First-principles data

Formula, Space group, Functional, Result
Cu2CdGeSe3S, Cm, DFT (r2SCAN), volume of the unit cell 355.4 Å³; number of atoms in the cell 16
NaLuRuH₆, F4̄3m, TM, unit cell volume 316.9 Å³; number of atoms in the cell 36
La2Sc4InGaN8, Cmmm, DFT (PBEsol), cell volume V (32 atoms) 421.0 Å³
La3SbTe3, C2, DFT (r2SCAN), unit cell volume (28 atoms) 918.1 Å³
C₆Br₄O₆Ru₂, C2/m, rVV10, cell volume V (Z = 2) 693.5 Å³
NaYbO₂, R3̄m, DFT (PBEsol), unit cell volume (hexagonal axes) 155.9 Å³; number of formula units Z 3; volume per atom 12.99 Å³
Mg₄LaGa₃, P4/mmm, r²SCAN+SOC, conventional cell volume 180.3 Å³; number of atoms in the cell 8
Cd₂Sn₂S₃Te, Pmmm, DFT-LDA, volume of the conventional unit cell 184.3 Å³; number of formula units Z 1